In2AlAs3 (space group I-4m2) | HSEsol | static dielectric constant: 12
beta-CuI (space group P-3m1, no. 164), hole carriers | r²SCAN with spin–orbit coupling | Seebeck coefficient at 300 K (doping 1e+18 per cm³): 474 μV/K | Seebeck coefficient at 300 K (doping 1e+19 per cm³): 281 μV/K | Seebeck coefficient at 300 K (doping 1e+20 per cm³): 120 μV/K | Seebeck coefficient at 300 K (doping 1e+21 per cm³): 53 μV/K
ScY<sub>3</sub> (space group Pmm2, no. 25) | r²SCAN | colour CIELAB (L*): 78 | colour CIELAB (a*): 2 | colour CIELAB (b*): -3 | colour CIELAB (C*): 4
(101) Cu<sub>4</sub>HfTe<sub>4</sub> surface (space group I-42m, no. 121), a half layer of Cu termination above Te | r²SCAN+rVV10 | calculated gap at face: 1.22 eV
CdCsLuTe<sub>3</sub> (space group Cmcm, no. 63) | r²SCAN+rVV10 and r²SCAN | electron Frohlich coupling: 1.71 | electron polaron binding: 27 meV | electron polaron mass: 0.63 m_e | hole Frohlich coupling: 1.66 | hole polaron binding: 26 meV | hole polaron mass: 0.59 m_e
BFe (space group Cmcm, no. 63), +2.4% biaxial strain in the (001) plane, other dimensions held | GGA-PBEsol | lowest optical phonon at the zone centre (negative if imaginary): 216.2 cm⁻¹
P2<sub>1</sub>/m HfSe<sub>3</sub> (001) on a Fm-3m MgO (100) substrate | r²SCAN+rVV10 | work of separation: 0.338 J/m² | shortest distance across: 3.24 Å | interface dipole: -0.0164 eV
Au<sub>6</sub>Ba<sub>12</sub>Bi (space group Im-3, no. 204) | r²SCAN | calculated band gap with spin-orbit coupling: 0.00 eV